Crystal & Symmetry & Method & Result \\
\hline
Sr3AuSi2 & Pnma, orthorhombic & DFT-r2SCAN & mean Bader basin volume V_Bader of Sr 22.3 Å³; mean Bader basin volume V_Bader of Au 31.0 Å³; mean Bader basin volume V_Bader of Si 40.0 Å³ \\
Ti2BiS & R-3m, rhombohedral & DFT-r2SCAN & mean Bader basin volume V_Bader of Ti 11.1 Å³; mean Bader basin volume V_Bader of Bi 31.7 Å³; mean Bader basin volume V_Bader of S 21.1 Å³ \\
NiAs-type CrSe & - & DFT-r2SCAN & mean Bader basin volume V_Bader of Cr 12.2 Å³; mean Bader basin volume V_Bader of Se 26.3 Å³ \\
CsTl2ScI6 & R3, rhombohedral & r2SCAN+rVV10 & mean Bader basin volume V_Bader of Cs 40.8 Å³; mean Bader basin volume V_Bader of Tl 34.1 Å³; mean Bader basin volume V_Bader of Sc 11.6 Å³; mean Bader basin volume V_Bader of I 53.1 Å³ \\
Ag2S2O7 & P-1, triclinic & DFT-r2SCAN & mean Bader basin volume V_Bader of Ag 19.1 Å³; mean Bader basin volume V_Bader of S 3.8 Å³; mean Bader basin volume V_Bader of O 14.4 Å³ \\
Ni2Cu2Zn3 & Cmmm, orthorhombic & DFT-r2SCAN & mean Bader basin volume V_Bader of Ni 12.1 Å³; mean Bader basin volume V_Bader of Cu 12.5 Å³; mean Bader basin volume V_Bader of Zn 11.6 Å³ \\
TiMnGe & P-62m & DFT-r2SCAN & mean Bader basin volume V_Bader of Ti 11.2 Å³; mean Bader basin volume V_Bader of Mn 13.7 Å³; mean Bader basin volume V_Bader of Ge 20.8 Å³ \\
Ba4GaBi & C2/c, monoclinic & DFT-r2SCAN & mean Bader basin volume V_Bader of Ba 41.2 Å³; mean Bader basin volume V_Bader of Ga 47.9 Å³; mean Bader basin volume V_Bader of Bi 66.7 Å³ \\